Within r²SCAN+rVV10, C₁₄H₁₇NO₃ [P-1] is found to have a principal EFG component Vzz at the N site of -7.66 ×10²¹ V/m², a ηQ(N) of 0.29, a N NQCC (absolute value) of 3.79 MHz and a highest N NQR frequency of 3.11 MHz. GdAuAl₄Ge₂ [R-3m] was studied in DFT-r2SCAN, where its principal EFG component Vzz at the Gd site equals 1.41 ×10²¹ V/m², its ηQ(Gd) equals 0.00, its Gd NQCC (absolute value) equals 43.3 MHz, its highest Gd NQR frequency equals 21.6 MHz, its principal EFG component Vzz at the Ge site equals -3.23 ×10²¹ V/m² and its ηQ(Ge) equals 0.00. BaSeO3 [Pnma] was studied in DFT-r2SCAN, where its principal EFG component Vzz at the Ba site equals -6.57 ×10²¹ V/m², its ηQ(Ba) equals 0.08, its Ba NQCC (absolute value) equals 37.5 MHz, its highest Ba NQR frequency equals 18.8 MHz, its principal EFG component Vzz at the Se site equals -34.5 ×10²¹ V/m² and its ηQ(Se) equals 0.03. BaBi₂F₈ [C2/m] was studied in DFT-r2SCAN, where its principal EFG component Vzz at the Ba site equals 5.58 ×10²¹ V/m², its ηQ(Ba) equals 0.08, its Ba NQCC (absolute value) equals 31.8 MHz, its highest Ba NQR frequency equals 15.9 MHz, its principal EFG component Vzz at the Bi site equals 6.76 ×10²¹ V/m² and its ηQ(Bi) equals 0.15. Tl₂Mn₂CrS₆ [C2/m] was studied in DFT-r2SCAN, where its principal EFG component Vzz at the Tl site equals -12.5 ×10²¹ V/m², its ηQ(Tl) equals 0.14, its principal EFG component Vzz at the Mn site equals 0.60 ×10²¹ V/m², its ηQ(Mn) equals 0.45, its Mn NQCC (absolute value) equals 4.75 MHz and its highest Mn NQR frequency equals 1.38 MHz. Sr2Y3Sn4 [P21/c] was studied in DFT-r2SCAN, where its principal EFG component Vzz at the Sr site equals 2.87 ×10²¹ V/m², its ηQ(Sr) equals 0.22, its Sr NQCC (absolute value) equals 21.2 MHz and its highest Sr NQR frequency equals 3.52 MHz. Within DFT-r2SCAN, LiYbAs [Pnma] is found to have a principal EFG component Vzz at the Li site of 0.04 ×10²¹ V/m², a principal EFG component Vzz at the As site of 4.94 ×10²¹ V/m², a ηQ(As) of 0.06, an As NQCC (absolute value) of 37.2 MHz and a highest As NQR frequency of 18.6 MHz. Within DFT-r2SCAN, PrP₃O₉·3H₂O [P-6] is found to have a principal EFG component Vzz at the H site of 4.04 ×10²¹ V/m², a ηQ(H) of 0.13, a H NQCC (absolute value) of 0.279 MHz, a highest H NQR frequency of 0.218 MHz, a principal EFG component Vzz at the P site of -8.00 ×10²¹ V/m² and a ηQ(P) of 0.81. Within DFT-r2SCAN, Cu₂ZnGeSe₂S₂ [Pmn2₁] is found to have a principal EFG component Vzz at the Se site of 27.6 ×10²¹ V/m² and a ηQ(Se) of 0.31. Within r²SCAN+rVV10, NiAuBi₃ [P2₁/m] is found to have a principal EFG component Vzz at the Ni site of -1.74 ×10²¹ V/m², a ηQ(Ni) of 0.31, a Ni NQCC (absolute value) of 6.82 MHz and a highest Ni NQR frequency of 3.46 MHz. Within r²SCAN+rVV10, CsKIn₂I₈ [R-3] is found to have a principal EFG component Vzz at the Cs site of -2.42 ×10²¹ V/m², a ηQ(Cs) of 0.00, a Cs NQCC (absolute value) of 0.201 MHz, a highest Cs NQR frequency of 0.043 MHz, a principal EFG component Vzz at the K site of -0.081 ×10²¹ V/m² and a ηQ(K) of 0.00. Sc₂MgSi₂ [P4/mbm] was studied in DFT-r2SCAN, where its principal EFG component Vzz at the Sc site equals 1.49 ×10²¹ V/m², its ηQ(Sc) equals 0.73, its Sc NQCC (absolute value) equals 7.93 MHz, its highest Sc NQR frequency equals 1.60 MHz, its principal EFG component Vzz at the Mg site equals -0.05 ×10²¹ V/m² and its ηQ(Mg) equals 0.00.